{"compound": "MnScO3", "space_group": "Cc", "system": "start: HSE06", "method": "spin-polarised G0W0@HSE06 (with PBE+U's spin-orbit coupling added)", "SOC-corrected G₀W₀ bandgap (HSE06 starting point) [eV]": 2.34, "CBM spin splitting (G0W0+SOC, HSE06 starting point) [eV]": 1.81, "separation between the CBM and the lowest empty d state in spin-orbit-corrected one-shot GW starting from HSE06 [eV]": 0.00}
{"compound": "CaMn2Sb2", "space_group": "P-3m1", "system": "start: HSE06", "method": "spin-polarised G0W0@HSE06 (with PBE+U's spin-orbit coupling added)", "SOC-corrected G₀W₀ bandgap (HSE06 starting point) [eV]": 1.06, "CBM spin splitting (G0W0+SOC, HSE06 starting point) [eV]": 0.00, "separation between the CBM and the lowest empty d state in spin-orbit-corrected one-shot GW starting from HSE06 [eV]": 0.00}